| crystal | space group | functional | result |
|---|---|---|---|
| VNiCuZn | P4mm | r2SCAN meta-GGA | unscreened free-electron (Drude) plasma energy 4.03 eV; minimum Drude plasma frequency over polarization directions 3.56 eV; lowest plasmon excitation energy 13.39 eV; quasi-static Q_LSPR (−ε1/ε2) at 633 nm 0.03; solar absorptivity of the opaque material 38 %; visible light transmittance of a 10 nm film 20 % |
| CaY5Au6 | Cmmm | r2SCAN meta-GGA | unscreened free-electron (Drude) plasma energy 4.79 eV; minimum Drude plasma frequency over polarization directions 4.52 eV; lowest plasmon excitation energy 11.09 eV; quasi-static Q_LSPR (−ε1/ε2) at 633 nm 0.79; solar absorptivity of the opaque material 36 %; visible light transmittance of a 10 nm film 56 % |
| Sc2Ni3Si4 | Cmce | r2SCAN meta-GGA | unscreened free-electron (Drude) plasma energy 2.94 eV; minimum Drude plasma frequency over polarization directions 2.72 eV; lowest plasmon excitation energy 18.68 eV; solar absorptivity of the opaque material 45 %; visible light transmittance of a 10 nm film 27 %; spectral width of the indefinite-permittivity range 0.00 eV |
| Sc2GaSn3 | I4_1/amd | r2SCAN meta-GGA | unscreened free-electron (Drude) plasma energy 4.56 eV; minimum Drude plasma frequency over polarization directions 2.93 eV; lowest plasmon excitation energy 14.49 eV; quasi-static Q_LSPR (−ε1/ε2) at 633 nm 0.21; solar absorptivity of the opaque material 35 %; visible light transmittance of a 10 nm film 21 % |